Crystal	Symmetry	Functional	Remark	Result
ThNiSb	Pnma	DFT-r2SCAN	-	total spin moment per formula unit 0.00 μB
SrCd2	Fd-3m	DFT-r2SCAN	-	magnetic moment 0.00 μB/formula unit
Na3PaNp3S8	R-3m	DFT-r2SCAN	-	net moment per formula unit 13.00 μB
Re2BeSi3	C2	DFT-r2SCAN	-	total spin moment 0.00 μB per formula unit
Ba2As	P-3m1	r2SCAN+rVV10	-	net magnetic moment per formula unit 0.00 μB
KCa11Sb6	I4/mmm	r2SCAN+rVV10	-	total magnetic moment 0.00 μB/formula unit
La2TiFeO6	Fm-3m	DFT-r2SCAN	another spin order may be lower	total magnetic moment 4.0 μB/formula unit
Li2CdTiO4	I-42m	DFT-r2SCAN	-	net moment 0.00 μB per formula unit
Na2Cu(NO3)4	P2_1/c	r2SCAN+U	-	net moment 1.00 μB per formula unit
BaCaTaN3	Cc	r2SCANh	-	magnetic moment per formula unit 0.00 μB
CsOsF6	R-3	AM05	other calculations of this phase find no net moment	magnetic moment 3.00 μB per formula unit
CuGaMoO5	Pca21	r2SCAN+rVV10	-	net magnetic moment 0.00 μB per formula unit
Ge2Sb2Se7	Pmmn	r2SCAN+rVV10	-	net moment 0.00 μB per formula unit
SnGeI4F4	Cmmm	r2SCAN+rVV10	-	magnetic moment per formula unit 0.00 μB
Na2AgAuF4	P2/m	DFT-r2SCAN	-	total magnetic moment per formula unit 0.00 μB
NiTiO3	R3	DFT-HSE06	another spin order may be lower	total magnetic moment per formula unit 2.0 μB